Calculated properties

We ran r²SCAN on Tl(PF6)Kr2 (Fm-3m) and found that its net spin moment is 0.0 μ_B/atom.
We ran r²SCAN+rVV10 on NiO2 (R-3m) and found that its net spin moment is 0.0 μ_B/atom.
When LiCuGa (P63/mmc) is calculated with r²SCAN, the net spin moment is 0.0 μ_B/atom.
When ScFe2Sn2 (Pbcm) is calculated with PBE, the net spin moment is 0.0 μ_B/atom.